LiYS₂ [P3̄m1, no. 164] was studied in SOGGA, where its unit cell volume (Z = 1) equals 78.72 Å³. Ir₈Fe [I4/mmm, no. 139] was studied in GGA-PBEsol, where its volume of the unit cell (Z = 2) equals 247.1 Å³. Ta [Pm3̄n, no. 223] was studied in MS-B86bl, where its unit-cell volume equals 145.9 Å³ and its number of atoms in the cell equals 8. Within r2SCAN+rVV10, BiGaHf₂Ti₄O₁₆ [P2, no. 3] is found to have a cell volume of 260.9 Å³ and a number of formula units Z of 1. TaNb₆Co₆ [R3̄m, no. 166] was studied in GGA-PBEsol, where its cell volume V (hexagonal axes, Z = 3) equals 538.7 Å³. ZrCl [R3̄m, no. 166] was studied in rev-vdW-DF2, where its cell volume (hexagonal axes, Z = 6) equals 263.4 Å³. Zn₃SeTe₂ [Cc, no. 9] was studied in HSE06 hybrid DFT, where its conventional cell volume equals 646.7 Å³ and its number of atoms in the cell equals 24. Within GGA-PBEsol, SrCaMgP2 [Cmc21] is found to have a volume of the unit cell of 483.7 Å³ and a number of atoms in the cell of 20. Sc₅GeSe₅ [C2/m, no. 12] was studied in HSE12s, where its cell volume (22 atoms) equals 483.7 Å³. Within r2SCAN+SOC, ZrTiPd₆ [P6₃/mmc, no. 194] is found to have a unit-cell volume of 246.1 Å³ and a number of atoms in the cell of 16. Within r2SCAN meta-GGA, Y₄C₂Te [R3̄m, no. 166] is found to have a conventional cell volume (hexagonal axes) of 485.9 Å³ and a number of atoms in the cell of 21. Within rev-vdW-DF2, SnGe3S4Se2Te2 [Cm] is found to have a unit cell volume (24 atoms) of 571.7 Å³. Pd5AuP [P4/mmm] was studied in MS-PBEl, where its unit-cell volume (7 atoms) equals 105.7 Å³ and its volume per atom equals 15.09 Å³. Ba2MgPt4Ga3 [P-4m2] was studied in r2SCAN meta-GGA, where its unit cell volume (10 atoms) equals 213.2 Å³. Within GGA-PBE, FeO [P4₂/mmc, no. 131] (remark: not the ground state) is found to have a unit cell volume of 40.64 Å³ and a number of formula units Z of 2. Within r2SCAN meta-GGA, Tb2Cu2In [P4/mbm] is found to have a conventional cell volume (10 atoms) of 210.3 Å³. NbTaW2 [Cmm2] was studied in PET-OMat-S (machine-learned potential), where its volume of the unit cell equals 137.0 Å³ and its number of formula units Z equals 2. In2B2Al3As7 [R3m] was studied in GGA-PBEsol, where its cell volume V (hexagonal axes) equals 911.5 Å³ and its number of formula units Z equals 3. Within PET-MAD-S 1.6+D3(BJ) (machine-learned potential), HfZrBr8 [P2] is found to have a unit cell volume of 321.3 Å³ and a number of formula units Z of 1. Pb₂Sn₂S₂TeSe [Pmm2, no. 25] was studied in PET-MAD-S 1.6 (machine-learned potential), where its unit cell volume equals 475.7 Å³ and its number of formula units Z equals 2. LaCuO2Br [Cmcm] was studied in r2SCAN+rVV10, where its cell volume (Z = 4) equals 376.8 Å³. BaRh3B2 [P6/mmm] was studied in r2SCAN meta-GGA, where its unit-cell volume equals 84.48 Å³ and its number of formula units Z equals 1. Within r2SCAN meta-GGA, NaHf₂N₃ [I4/mmm, no. 139] is found to have a cell volume V (12 atoms) of 178.7 Å³ and a volume per atom of 14.89 Å³. Within PET-OMat-S (machine-learned potential), LiIn₂BiS₂ [I4̄m2, no. 119] is found to have a volume of the unit cell of 340.9 Å³ and a number of formula units Z of 2. Within r2SCAN meta-GGA, USiSe [I4/mmm] is found to have a cell volume (Z = 4) of 260.9 Å³ and a volume per atom of 21.74 Å³. cubic Hf₃N₄ [I4̄3d, no. 220] was studied in r2SCAN meta-GGA, where its volume of the conventional unit cell equals 298.5 Å³, its number of formula units Z equals 4 and its volume per atom equals 10.66 Å³. Cs₂KMoCl₆ [Fm3̄m, no. 225] was studied in HSE06 hybrid DFT, where its unit cell volume equals 1298 Å³ and its number of atoms in the cell equals 40. Within r2SCAN meta-GGA, SrBiBS₄ [C2/m, no. 12] is found to have a unit cell volume (Z = 4) of 665.9 Å³ and a volume per atom of 23.78 Å³. B2 PdBe was studied in r2SCAN meta-GGA, where its unit cell volume equals 22.24 Å³ and its number of atoms in the cell equals 2. Within r2SCAN meta-GGA, InReN₂ [I4̄2d, no. 122] is found to have a unit cell volume of 289.8 Å³ and a number of formula units Z of 4. Within r2SCAN meta-GGA, Pr₂CoNiC₂ [I4₁/amd, no. 141] is found to have a cell volume of 810.2 Å³ and a number of formula units Z of 8. WP₄ [C2/c, no. 15] was studied in optB88-vdW, where its unit cell volume equals 336.8 Å³ and its number of formula units Z equals 4.